r²SCAN run on amorphous La61Hf20Al19 oxide (remark: a learned potential made the glass) finished: static dielectric constant ε0 = 22.229
the study of a defect (r2SCAN, against HSE06's band edges, with one trapped carrier's self-interaction removed) run on beta-Ga2Se3 (Cc), P on Se's site finished: energy of formation of the defect with the Fermi energy at the gap centre, in the growth limit that favours it = 0.66 eV, formation energy of the defect on its preferred site (Fermi level at midgap, most favourable chemical potentials) = 0.64 eV
r2SCAN+D3(BJ) run on BiGaSeO6 (P312, no. 149) finished: formation enthalpy = -1.3 eV/atom
GGA-PBEsol run on B20 PtAl, Au_Pt, sublattice concentration 1/32 finished: DOS near EF (about ±0.4 eV) = 0.162 states/eV per atom
r²SCAN run on Hf2TiZn (P4/mmm, no. 123) finished: EFG tensor eigenvalue Vzz for Hf = -0.24 ×10²¹ V/m², EFG asymmetry parameter η at the Hf site = 0.00, abs(CQ) for Hf = 19.4 MHz, highest nuclear quadrupole resonance frequency of hafnium = 4.16 MHz, EFG tensor eigenvalue Vzz for Ti = 2.95 ×10²¹ V/m², EFG asymmetry parameter η at the Ti site = 0.00
r²SCAN run on Pt4Cu3Ga (P4/mmm, no. 123) finished: mean imaginary part of the interband dielectric function from 800 to 2500 nm = 34
r²SCAN run on Cs2KIrF6 (Fm-3m, no. 225) finished: electron DOS mass mde = 5.2 mₑ, electron effective density of states (Nc) at 300 K = 3e+20 cm⁻³, energy offset of the second conduction band from the first = 0.11 eV, hole eff. mass = 24 mₑ, density of states effective mass of holes = 42 mₑ, hole effective density of states (Nv) at 300 K = 6.9e+21 cm⁻³
PET-MAD-S 1.6 (machine-learned potential) run on La2Au4Zn2GaSn (C222, no. 21) (remark: doubtful: it relaxed to a cell whose proportions differ from the given one's by over 8%) finished: frequency of the lowest Γ-point optical mode (negative values denote imaginary frequencies) = 35.84 cm⁻¹
HSE run on Ag3MgF6 (P21/c) finished: calculated VBM–CBM gap = 1.6 eV
mBJ run on TlHCl (I4/mmm, no. 139) finished: electron effective mass m* = 0.73 mₑ
r²SCAN run on La4NiAg (P2_1/m, no. 11) finished: first-neighbor distance r(La–Ni) = 2.83 Å, first-neighbor distance r(La–Ag) = 3.09 Å
r²SCAN run on CaYCuSe3 (Cmcm, no. 63), (010) face, Ca-terminated, with 2 Se beneath, from the bulk band edges finished: surface electron affinity = 2.3 eV
r2SCAN+rVV10 run on P-3m1 PtS2(0001) on Cmc21 Al4CO4(110) finished: ideal work of separation = 0.307 J/m^2, shortest interatomic distance across the interface = 2.53 Å, dipole potential step across the interface = -0.394 eV
r²SCAN run on Mn3Ga (Fm-3m, no. 225) finished: frequency of the lowest Γ-point optical mode (negative values denote imaginary frequencies) = 147.3 cm⁻¹
SevenNet-0 (machine-learned potential) run on LaRhP (P6_3/mmc, no. 194) finished: volume = 21 Å^3/atom
r²SCAN run on CsRb2MnH6 (Fm-3m, no. 225) finished: magnetisation μ0M = 0.13 T